First-principles data

- intermetallic MnCu₄Hg₅ (P4/mmm): GGA-PBEsol volume 16 Å³ per atom
- Ba2FeO4 (P21/c), (011) surface, ending in O over BaO2: r2SCAN+U moment within spheres of topmost atoms (Fe) 3.01 μB
- Ag2AuIn (R3m), on the lattice of Ag2ZnIn: r²SCAN mean distance to the nearest neighbour 2.685 Å, mean distance from the Au site to its 10 nearest neighbours 2.852 Å
- CsRb(SeH)2 (I4/m): r2SCAN+rVV10 energy above hull 7 meV/atom, cohesive energy 2.81 eV/atom, density 4.00 g/cm³
- AgCuZnSiTe₄ (I-4), Vac_Zn: r2SCAN+rVV10 with HSE06 band edges (remark: further charges may be stable) transition level above valence band (-1/-2) 0.15 eV, transition level below conduction band (-1/-2) 0.83 eV
- calcium nickel silicide Ca₃Ni₆Si₂ (Im-3m): r²SCAN shear modulus 59.5 GPa, Young's modulus 150 GPa, Poisson ratio 0.26, density 5.21 g/cm³, hydrostatic bulk modulus 105 GPa, universal anisotropy index 0.22
- La2Y2Ag (I4/mmm): r²SCAN elastic constant (C11) 74.8 GPa, elastic constant (C12) 13.7 GPa, elastic constant (C13) 30.4 GPa, elastic constant (C33) 59.9 GPa, elastic constant (C44) 32.1 GPa, elastic constant (C66) 18.5 GPa
- Zr4Bi3 (I-43d): r²SCAN nearest neighbours (Zr–Bi) 3.02 Å
- half-Heusler TiPtGe (F-43m), +2% uniaxial strain along [001]: PET-OMat-S (machine-learned potential) lowest optical phonon at the zone centre (negative if imaginary) 184.8 cm⁻¹
- ilmenite sodium bismuthate, electron transport: r2SCAN + spin-orbit coupling Seebeck coefficient at 900 K (doping 1e+18 per cm³) -524 μV/K, Seebeck coefficient at 900 K (doping 1e+19 per cm³) -328 μV/K, Seebeck coefficient at 900 K (doping 1e+20 per cm³) -150 μV/K
- Na₂CaP₄O₁₂ (P4/nbm), free holes: HSE06 + spin-orbit coupling Seebeck coefficient at 300 K (doping 1e+18 per cm³) 560 μV/K, Seebeck coefficient at 300 K (doping 1e+19 per cm³) 363 μV/K, Seebeck coefficient at 300 K (doping 1e+20 per cm³) 177 μV/K
- Cr(BF₄)₂ (C2/m): r2SCAN+U+rVV10 field gradient Vzz (Cr) 8.87 ×10²¹ V/m², field gradient's asymmetry (Cr) 0.41, quadrupole coupling size (Cr) 32.2 MHz, highest NQR line (Cr) 16.5 MHz, field gradient Vzz (B) -0.77 ×10²¹ V/m², field gradient's asymmetry (B) 0.80
- Rb4SnGeSe6 (P1): r2SCAN+rVV10 shifted to the HSE06 gap refractive index at 589 nm (at 14° from a) 2.14, refractive index at 589 nm (at 32° from c) 2.27, refractive index at 589 nm (nearly perpendicular to the ac plane) 2.27
- Pr2Sn2O7 (Fd-3m), (211) surface, atoms: as cut: band alignment in G0W0 (on r2SCAN's bands) (remark: 4f levels left out) surface ionisation energy by G0W0 6.72 eV, surface electron affinity by G0W0 1.73 eV
- Sr2CaNpO6 (P21/c): r2SCAN+U volume 15 Å³ per atom
- cadmium lead fluoride CdPbF₆ (R-3), using the ZnPbF₆ cell parameters: GGA-PBEsol lowest optical phonon at the zone centre (negative if imaginary) 84.14 cm⁻¹, mean electronic relative permittivity 2.872, long-wavelength refractive index (mean over directions) 1.695, birefringence (extraordinary less ordinary index) 0.010